DFT results

formula	space group	functional	remark	degree of spin polarisation of a current flowing in the best direction [%]	maximum altermagnetic spin splitting [eV]	mean altermagnetic spin-splitting energy ⟨ΔE⟩ [eV]
monoclinic F8K2Ni3	No. 14	r2SCAN+U	not an altermagnet	0.00	0.00	0.000